Simulation summary

Calculations on tetragonal Pd$_{12}$PtSn$_{3}$ in P4/mmm with r2SCAN yield an E above hull of 18 meV per atom, an atomisation energy per atom of 4.41 eV atom⁻¹, an electronic density of states at the Fermi level N(E$_{F}$) of 0.44 per eV per atom, a bare linear specific-heat coefficient γ$_{b}$ of 16.8 mJ/(mol K²), a theoretical density of 12.05 g/cm^3 and a DFT+SOC formation energy of -0.368 eV atom⁻¹.